Calculated properties

| crystal | symmetry | theory | result |
|---|---|---|---|
| Fe(CO3)(SO4) | P-1 | r²SCAN+U+rVV10 | n(O 2p) per atom summed over filled states 4.8; centroid of the occupied O 2p PDOS (E_VBM = 0) -2.93 eV |
| Ni₃Ga₂Al | P4/mmm, No. 123 | DFT-r2SCAN | n(Al 3p) per atom summed over filled states 2.4; mean energy of the filled aluminum 3p states measured from the Fermi level -4.66 eV |
| Sc₃ZnAl₃Ge₂ | P-62m, No. 189 | DFT-r2SCAN | n(Ge 4s) per atom summed over filled states 1.3; mean energy of the filled germanium 4s states measured from the Fermi level -9.32 eV; n(Ge 4p) per atom summed over filled states 3.2; mean energy of the filled germanium 4p states measured from the Fermi level -3.34 eV |
| Li₃US₄ | I4/mmm, No. 139 | DFT-r2SCAN | n(U 6d) per atom summed over filled states 2.7; n(U 5f) per atom summed over filled states 2.9; centroid of the occupied U 5f PDOS (E_VBM = 0) -0.88 eV; n(S 3p) per atom summed over filled states 4.7; centroid of the occupied S 3p PDOS (E_VBM = 0) -1.99 eV |